{"compound": "zinc-blende SnGe", "system": "+0.8% biaxial strain parallel to (001)", "method": "r2SCAN meta-GGA", "atomic volume [Å³/atom]": 29}